Computed values

r2SCAN+rVV10 run on ThOI in R-3m finished: mean electron effective mass = 0.93 m_e
r2SCAN+rVV10 run on C24H16N2 in Cm finished: mean electron effective mass = 9.90 m_e
DFT (PBEsol) run on orthorhombic La3 Nb1 O7 in Pnma, biaxial ε∥ = +2.4%, (100) plane (remark: doubtful) finished: mean electron effective mass = 1.49 m_e
r2SCAN meta-GGA run on monoclinic magnesium metavanadate in C2/c finished: mean electron effective mass = 5.90 m_e
r2SCAN meta-GGA run on hexagonal Ba3 C3 Co1 N3 in P6₃/m finished: mean electron effective mass = 1.00 m_e
DFT (PBEsol) run on Ba2SnO4 in Ama2 finished: mean electron effective mass = 0.40 m_e
DFT (PBEsol) run on YNbO4 in P2/c finished: mean electron effective mass = 1.83 m_e
r2SCAN meta-GGA run on monoclinic Cu1 F4 Rb1 in P2₁/c finished: mean electron effective mass = 1.80 m_e
r2SCAN+rVV10 run on hexagonal As2 Ba3 P1 in P6̄2m finished: mean electron effective mass = 0.30 m_e
r2SCAN+rVV10 run on triclinic C₁₁H₁₀F₂O₂ in P1̄ finished: mean electron effective mass = 6.70 m_e
r2SCAN+rVV10 run on Pb5H10N2Te2 in C2/c, at 6 GPa finished: mean electron effective mass = 0.46 m_e
r2SCAN meta-GGA run on monoclinic Ac3 O10 Re2 in C2/m finished: mean electron effective mass = 3.10 m_e